DFT results

hybrid DFT (HSE06) run on potassium hypochromate (Fmm2) finished: volume of the unit cell = 568.6 Å³, number of formula units Z = 4, volume per atom = 17.77 Å³
DFT (r2SCAN) run on Ta2AuMg (P4/mmm) finished: unit cell volume (4 atoms) = 72.02 Å³
r2SCAN+rVV10 run on Cs2Ag2CaCl6 (C2/m) finished: volume of the unit cell = 667.9 Å³, number of atoms in the cell = 22
r2SCAN+rVV10 run on Ba8Pd2Cu (C2/m) finished: cell volume = 1061 Å³, number of atoms in the cell = 22, volume per atom = 48.24 Å³
r2SCAN+rVV10 run on Y6AgTe5 (C2/m) finished: unit cell volume (24 atoms) = 689.5 Å³
DFT-LDA run on Zr6FeTe2 (P-62m) finished: cell volume V = 180.4 Å³, number of atoms in the cell = 9
MACE-MPA-0 (machine-learned potential) run on Au5Pd (P4/mmm) finished: volume of the conventional unit cell = 105.6 Å³, number of formula units Z = 1
r2SCAN+rVV10 run on HgSn4Se4 (C2/m) finished: conventional cell volume = 517.3 Å³, number of atoms in the cell = 18
r2SCAN+D3(BJ) run on ordered SnS0.5Se1.5 (Cm) finished: unit cell volume = 612.2 Å³, number of atoms in the cell = 24, volume per atom = 25.51 Å³
DFT (r2SCAN) run on MgCr2O5 (Cmcm) finished: volume of the conventional unit cell = 396.7 Å³, number of formula units Z = 4
r2SCAN+rVV10 run on NiAu3Al8 (Pm-3m) finished: unit-cell volume = 206.3 Å³, number of atoms in the cell = 12
r2SCAN+rVV10 run on Rb2NaP (P63/mmc) finished: cell volume (Z = 2) = 264.5 Å³, volume per atom = 33.06 Å³